First-principles data

At the AM05 level, MnNi3La2Si4 in P-4m2 (remark: another spin order may be lower) shows a magnetic moment per formula unit of 2.45 μB.
According to r2SCAN, AuMo2Se4 in Fd-3m (remark: not the ground state) has a magnetic moment per formula unit of 4.99 μB.
According to r2SCAN, NaHfO5As in Pna2_1 has a magnetic moment per formula unit of 0.00 μB.
According to r2SCAN, TiN in P63/mmc has a magnetic moment per formula unit of 0.00 μB.
At the PBEsol level, Cs2NaCrI6 in P-3m1 (remark: other calculations of this phase find no net moment) shows a magnetic moment per formula unit of 3.0 μB.
At the r2SCAN level, NpKO4 in P4/nmm shows a magnetic moment per formula unit of 0.00 μB.
At the r2SCAN+rVV10 level, PtYGd in Pnma shows a magnetic moment per formula unit of 0.00 μB.
At the r2SCAN level, YbOCl in R-3m (remark: the magnetic order is undecided) shows a magnetic moment per formula unit of 1.00 μB.